First-principles data

[r²SCAN] Sc₂HfNbO (space group P4/mmm): states at Fermi level with spin-orbit coupling = 0.63 per eV per atom, cohesive energy with spin-orbit coupling = 5.81 eV/atom
[r²SCAN] Ni₂AuZn₄ (space group I4/mmm): states at Fermi level with spin-orbit coupling = 0.37 per eV per atom